Calculated properties

Compound & Symmetry & Theory & Remark & Result \\
\hline
KO & P-62m & LAK & - & volume of the unit cell (12 atoms) 215.0 Å³ \\
Cd2InGaO5 & P63/mmc & MACE-MPA-0 (machine-learned potential) & - & volume of the unit cell 254.5 Å³; number of atoms in the cell 18 \\
rhombohedral KHF2 & R-3m & PET-MAD-S 1.6 (machine-learned potential) & - & volume of the unit cell (hexagonal axes, Z = 3) 203.4 Å³ \\
orthorhombic MgPtSn2 & Cmce & r2SCAN & - & volume of the unit cell 707.2 Å³; number of formula units Z 8; volume per atom 22.10 Å³ \\
orthorhombic ordered BaZn2Al0.5Ga0.5Sn & Amm2 & PET-MAD-S 1.6 (machine-learned potential) & - & volume of the unit cell 477.7 Å³; number of atoms in the cell 20; volume per atom 23.88 Å³ \\
orthorhombic Cs3Rb3Cl3IBr2 & Cmm2 & PBEsol & - & volume of the unit cell (Z = 2) 841.1 Å³ \\
monoclinic CoRuNi4Cu6 & Cm & PBEsol & - & volume of the unit cell 266.1 Å³; number of formula units Z 2; volume per atom 11.09 Å³ \\
tetragonal W2N & I4_1/amd & PBEsol & - & volume of the unit cell 143.3 Å³; number of formula units Z 4 \\
rocksalt LiH & - & LDA & - & volume of the unit cell 61.09 Å³; number of formula units Z 4 \\
Hf2CP & R-3m & PBEsol & - & volume of the unit cell (hexagonal axes, 12 atoms) 176.9 Å³ \\
monoclinic SrSO3 & P2_1/m & MACE-MPA-0 (machine-learned potential) & - & volume of the unit cell (10 atoms) 152.4 Å³ \\
Cs3AgAu2As2 & C2/m & r²SCAN+rVV10 & - & volume of the unit cell 515.8 Å³; number of formula units Z 2 \\
LuNbO4 & P-4m2 & PET-OMat-S (machine-learned potential) & - & volume of the unit cell 68.50 Å³; number of atoms in the cell 6 \\
trigonal Mg4SSeTe2 & P3m1 & LDA & - & volume of the unit cell 226.8 Å³; number of formula units Z 1 \\
monoclinic ordered Al0.5In0.25Ga0.25P & Pm & PET-MAD-S 1.6 (machine-learned potential) & - & volume of the unit cell 173.6 Å³; number of atoms in the cell 8 \\
triclinic C15H10Cl3HgN3O & P-1 & r²SCAN+rVV10 & - & volume of the unit cell (Z = 2) 751.7 Å³; volume per atom 11.39 Å³ \\
tetragonal ordered La2Pt3Zn0.5Hg0.5Sn4 & I-42m & optPBE-vdW & - & volume of the unit cell (40 atoms) 955.0 Å³; volume per atom 23.88 Å³ \\
hexagonal BiTeCl & P6_3mc & HSE06+D3 & - & volume of the unit cell (6 atoms) 187.0 Å³ \\
cubic In6Al2O & Fm-3m & PBEsol & - & volume of the unit cell (Z = 4) 799.1 Å³ \\
CrB-type ZrPt & - & OFR2 & - & volume of the unit cell (Z = 4) 151.0 Å³ \\
orthorhombic MnFeNiGa & Imm2 & PBEsol & - & volume of the unit cell 90.93 Å³; number of atoms in the cell 8 \\
cubic TiCo4Cu & F-43m & r2SCAN & doubtful & volume of the unit cell 287.8 Å³; number of atoms in the cell 24; volume per atom 11.99 Å³ \\
tetragonal NaGaSe2 & I4/mcm & r2SCAN & - & volume of the unit cell 370.9 Å³; number of atoms in the cell 16 \\
orthorhombic SiSn & Pmma & vdW-DF-C09 & - & volume of the unit cell 109.3 Å³; number of formula units Z 2 \\
tetragonal BaScPd2 & P4/nmm & r2SCAN & - & volume of the unit cell (Z = 2) 239.0 Å³; volume per atom 29.88 Å³ \\
orthorhombic SnS & Pnma & WC & - & volume of the unit cell 191.1 Å³; number of formula units Z 4; volume per atom 23.89 Å³ \\
Ga2AlP3 & P63mc & PBEsol & - & volume of the unit cell 242.7 Å³; number of formula units Z 2 \\
orthorhombic Sr3Pt4As4 & Pmmm & r2SCAN & - & volume of the unit cell 237.5 Å³; number of formula units Z 1; volume per atom 21.59 Å³ \\
monoclinic Ba2CuO2Br2 & P2_1/m & r²SCAN+rVV10 & - & volume of the unit cell 331.0 Å³; number of formula units Z 2 \\
RbLiNb2O6 & R32 & PBE & - & volume of the unit cell (hexagonal axes) 381.2 Å³; number of formula units Z 3 \\
TiTa2NbGe4 & I-4m2 & PBEsol & - & volume of the unit cell (Z = 2) 278.1 Å³ \\
C10H6Cl6CoN2 & P-4b2 & r²SCAN+rVV10 & - & volume of the unit cell (Z = 2) 664.5 Å³; volume per atom 13.29 Å³ \\